DFT results

trigonal Te was studied in r2SCAN+rVV10, where its conventional cell volume equals 102.8 Å³ and its number of atoms in the cell equals 3. Within r2SCAN meta-GGA, TbRu2B2 [No. 139] is found to have a conventional cell volume of 147.1 Å³, a number of formula units Z of 2 and a volume per atom of 14.71 Å³. Within GGA-PBEsol, Mo2GeSi3 [Amm2] is found to have a conventional cell volume of 164.3 Å³ and a number of formula units Z of 2. Within GGA-PBEsol, Pb4SSe2Te [No. 47] is found to have a conventional cell volume of 231.6 Å³ and a number of atoms in the cell of 8.